Calculated properties

Task: estimate the r2SCAN+rVV10 result for tetragonal LaAcO2Te (space group I4mm).
Answer: cell volume (Z = 2) 232.1 Å³

Task: estimate the vdW-DF-cx result for rhombohedral Ge5S4Se (space group R-3m).
Answer: cell volume V (hexagonal axes) 600.9 Å³, number of formula units Z 3 and volume per atom 20.03 Å³

Task: estimate the r²SCAN result for monoclinic intermetallic Mg2Pd4Sn3 (space group C2/m).
Answer: unit cell volume (Z = 2) 331.2 Å³

Q: What does vdW-DF-C09 give for rhombohedral lithium tantalum niobium oxide (Li2TaNbO6) (space group R-3)?
A: The volume of the conventional unit cell (hexagonal axes, 30 atoms) is 319.1 Å³.

Task: estimate the r2SCAN+rVV10 result for trigonal bismuth cadmium selenide (Bi4CdSe7) (space group P-3m1).
Answer: unit cell volume (Z = 1) 335.5 Å³

Q: What does PBE give for SrAuIn (space group Pnma)?
A: The conventional cell volume (12 atoms) is 324.6 Å³ and the volume per atom is 27.05 Å³.

Q: What does MACE-MPA-0+D3(BJ) (machine-learned potential) give for rhombohedral BiSbIn2O6 (space group R3)?
A: The unit-cell volume (hexagonal axes) is 441.7 Å³, the number of atoms in the cell is 30 and the volume per atom is 14.72 Å³.

Task: estimate the r²SCAN result for hexagonal WSi2 (space group P6222).
Answer: volume of the unit cell (9 atoms) 119.7 Å³ and volume per atom 13.31 Å³

Task: estimate the r²SCAN result for tetragonal intermetallic Gd2Au2In (space group P4/mbm).
Answer: conventional cell volume (Z = 2) 240.1 Å³ and volume per atom 24.01 Å³

Q: What does CHGNet 0.3.0+D3(BJ) (machine-learned potential) give for hexagonal tungsten molybdenum sulfide (W3MoS8) (space group P-6m2)?
A: The volume of the conventional unit cell is 212.3 Å³ and the number of formula units Z is 1.

Q: What does HISS give for Cd2Sn2SSe3 (space group Pmm2)?
A: The volume of the conventional unit cell is 195.9 Å³, the number of formula units Z is 1 and the volume per atom is 24.49 Å³.

Task: estimate the r2SCAN+D3(BJ) result for monoclinic Sc2SbAsSe4Te2 (space group Pm).
Answer: cell volume V (10 atoms) 260.6 Å³

Q: What does r²SCAN give for Mg2HfTl (space group P4/mmm)?
A: The unit-cell volume (4 atoms) is 84.72 Å³ and the volume per atom is 21.18 Å³.

Task: estimate the r²SCAN result for orthorhombic lead hafnium oxide (space group Amm2).
Answer: cell volume V 141.8 Å³ and number of atoms in the cell 10

Task: estimate the OFR2 result for D022 zirconium trialuminide.
Answer: unit cell volume 138.0 Å³ and number of atoms in the cell 8

Task: estimate the HSE06 result for rhombohedral sodium gallium indium fluoride (NaGaIn2F6) (space group R-3m).
Answer: cell volume V (hexagonal axes, Z = 3) 460.7 Å³ and volume per atom 15.36 Å³